First-principles data

Within r2SCAN+rVV10, triclinic C₈H₉BrN₂O₄ (P-1, #2) is found to have an average QTAIM charge of C of 0.39 e, an average QTAIM charge of H of 0.14 e, an average QTAIM charge of O of -0.85 e, an average QTAIM charge of N of -0.46 e and an average QTAIM charge of Br of -0.04 e. Within r2SCAN+rVV10, orthorhombic yttrium nickel telluride Y₄NiTe₃ (Cmmm, #65) is found to have a shear elastic modulus of 35.6 GPa, a Young modulus of 89.9 GPa, a Poisson's ratio of 0.26, a mass per unit volume of 5.98 g/cm³, a bulk modulus B of 63.1 GPa and a universal anisotropic index of 0.85. Within M08-HX, hexagonal BaO (baria) (P6₃/mmc, #194) (pressurized to 2 GPa) is found to have a theoretical minimum direct band gap of 5.011 eV. Experimentally, BaO (NaCl type, Fm-3m) at ambient pressure has a smallest direct gap of 3.98 eV (single crystal, 2 K, direct gap at X point). CuSnO2 (C2/m) (-3% biaxial strain in the (010) plane) was studied in PBEsol+DMFT, where its largest long-lived d-shell local moment in the paramagnetic state equals 0.832 Bohr magnetons and its largest instantaneous d-shell magnetic moment equals 0.934 Bohr magnetons. Within r2SCAN+rVV10, triclinic ZnAl₂Te₃Se (P1, #1) is found to have a stiffness matrix element C45 of -0.2 GPa, a stiffness matrix element C46 of -0.1 GPa and a stiffness matrix element C56 of 0.5 GPa. A silicon-for-aluminum substitution (Si_Al) in cubic intermetallic TaRuCoAl (F-43m, #216) (1/8 substitution) was studied in r2SCAN+rVV10, where its density of states within about 0.4 eV of the Fermi energy equals 0.348 states/eV per atom, its spin polarisation in the vicinity of the Fermi level equals 97.35 %, its total magnetic moment per cell equals 9 Bohr magnetons and its maximum local spin moment equals 1.223 Bohr magnetons. Within r2SCAN meta-GGA, rhombohedral Y₈P₃NS₄ (R-3m, #166) is found to have a Re ε_r at 633 nm wavelength of 0.38 and an ε_2 at 633 nm of 1.6. Ni(111)/single-layer SnS₂ was studied in r2SCAN+rVV10 with HSE06 band edges (remark: the sheet didn't stay whole; this method failed a lab check: a barrier's change between two contacts, against spectra), where its Schottky barrier Φ_n equals 0.325 eV and its Schottky barrier Φ_p equals 2.138 eV. monoclinic Mg₂Be₂Te₃Se (C2, #5) was studied in r2SCAN+rVV10, where its shear elastic modulus equals 24 GPa and its Young modulus equals 63 GPa. monoclinic sodium scandium thorium telluride Na₂Sc₂ThTe₆ (C2/m, #12) was studied in r2SCAN meta-GGA, where its r2SCAN gap without SOC equals 1.23 eV. Within DFT (PBEsol), a neutral strontium-on-potassium antisite defect (Sr_K) (site 1 of 2) in rhombohedral potassium strontium tin chloride K₂SrSnCl₆ (R3, #146) (cell size N_atoms = 30) is found to have a total magnetic moment per cell of 1 Bohr magnetons and a maximum local spin moment of 0.359 Bohr magnetons. Within r2SCAN meta-GGA, rhombohedral intermetallic Ag₄ZnAl₂ (R-3m, #166) is found to have a silver 4d occupation number per atom of 9.8, an occupied Ag 4d band centre relative to E_F of -5.58 eV, a zinc 3d occupation number per atom of 10, an occupied Zn 3d band centre relative to E_F of -8.02 eV, an aluminum 3p occupation number per atom of 2.8 and an occupied Al 3p band centre relative to E_F of -3.37 eV.